With LAK, we obtain for tetragonal strontium beryllium phosphide (SrBe2P2) (No. 139) a volume of the conventional unit cell (Z = 2) of 170.5 Å³.